With r²SCAN, we obtain for Heusler Cu₂HfAl(110) in Fm-3m (terminated by Cu₂HfAl over Cu₂HfAl) a surface relaxation Δz of the outer Cu atoms (relative to the slab center, outward positive) of -0.04 Å, a surface relaxation Δz of the outer Hf atoms (relative to the slab center, outward positive) of 0.02 Å and a surface relaxation Δz of the outer Al atoms (relative to the slab center, outward positive) of -0.01 Å.